Simulation summary

Crystal & Symmetry & Case & Method & Remark & Result \\
\hline
bcc W(110) covered by TaN(10-10) (P-6m2), fit 2 & - & - & r²SCAN+rVV10 & - & work of separation 3.63 J/m²; shortest distance across 2.02 Å; contact potential 0.401 eV \\
trigonal Y$_2$AgIn$_3$ & P3m1 & - & r²SCAN & - & volume 24.8 Å³/atom \\
tetragonal ordered InSb$_{0.5}$P$_{0.5}$ & I-42d & at 600 K & r²SCAN+rVV10 & - & cubic forces at classical thermal displacements percent of harmonic 26; four phonon percent of heat carrying phonons scattering 25; tunnelling percent of conductivity 2 \\
B2 ruthenium aluminide & Pm-3m & - & BEEF-vdW & - & net magnetic moment 0.00 μB/atom \\
MnBe2Sb & P4/nmm & - & r²SCAN+rVV10 & - & largest atomic moment 3.10 μB; magnetisation 0.00 T; size of the spin polarisation at Fermi level 0.00 %; lead of parallel spins over the best other order -217 meV per magnetic atom \\
triclinic C$_{10}$H$_8$Br$_2$F$_2$N$_2$Pd & P-1 & - & rVV10 & - & shear modulus (Hill average) 4.00 GPa; Young's modulus (Hill average) 10.94 GPa; Poisson's ratio (Hill average) 0.366 \\
monoclinic Cs$_2$Li$_2$NpS$_4$ & C2/m & - & r²SCAN+rVV10 shifted to the HSE06 gap & - & onset of direct absorption at 1 per μm 2.84 eV; computed onset above band gap 0.14 eV; onset of direct absorption at 10 per μm 3.64 eV; direct absorption at 589 nm 0.00 per μm; efficiency of an ideal solar cell 0.5 μm thick by direct absorption 5.0 % \\
KNaSnBr6 & P-31c & - & r²SCAN+rVV10 & - & volume 33.8 Å³/atom \\
monoclinic BaCa$_2$SnI$_8$ & P2/m & - & r²SCAN+rVV10 & - & computed least direct gap 2.76 eV; computed band gap with spin-orbit coupling 2.63 eV \\
trigonal Li$_2$HfF$_6$ (lithium hexafluorohafnate) & P-31m & F self-interstitial & r²SCAN with HSE06 band edges & - & transition level below conduction band (+2/+1) 9.76 eV; transition level above valence band (+1/0) 1.50 eV; transition level below conduction band (+1/0) 8.40 eV; transition level above valence band (0/-1) 2.81 eV; transition level below conduction band (0/-1) 7.09 eV \\
BaSrO4 & Cmmm & - & LDA & - & mean electron effective mass 0.57 m_e \\
a-Zr$_{15}$Ta$_{13.1}$Hf$_{3.1}$O$_{68.8}$ & - & - & r²SCAN+rVV10 & a learned potential made the glass & electronic dielectric constant 4.68; static dielectric constant 24.6 \\
P63/mmc Cr2AlC(0001) on Pnma Pd3B(010) & - & - & r²SCAN+rVV10 & - & work of separation 4.36 J/m²; shortest distance across 2.47 Å; contact potential 0.09 eV \\
tetragonal Fe$_2$CoSi & P4mm & - & r²SCAN & - & permittivity at 633 nm (ε1) 3.0; permittivity at 633 nm (ε2) 28 \\
tetragonal ZnSb$_2$ & P4$_3$2$_1$2 & - & r²SCAN+rVV10 & - & field gradient Vzz (Zn) -0.76 ×10²¹ V/m²; field gradient's asymmetry (Zn) 0.60; quadrupole coupling size (Zn) 2.24 MHz; highest NQR line (Zn) 0.632 MHz \\
monoclinic PtAuTeO$_6$ & C2/c & - & HSE06 & - & computed band gap 1.75 eV \\